Calculated properties

hexagonal Ba₃PtI₄ (space group No. 176) by r2SCAN+rVV10 => unit cell volume 623.8 Å³, number of atoms in the cell 16, volume per atom 38.99 Å³